Simulation summary

With r2SCAN+rVV10, we obtain for monoclinic Cs₂BaPbBr₆ in P2₁/c, No. 14 a unit cell volume of 827.6 Å³ and a number of formula units Z of 2. With DFT (LDA), we obtain for trigonal BiSbTe₂ in P3m1, No. 156 a conventional cell volume of 385.1 Å³ and a number of formula units Z of 3.